[HSE06] Sc2Pt3Zn (P-3m1): unit cell volume = 99.73 Å³, number of atoms in the cell = 6
[PET-OMAD-S (machine-learned potential)] MgPt2Si2 (C2/m, no. 12): unit cell volume (Z = 2) = 163.4 Å³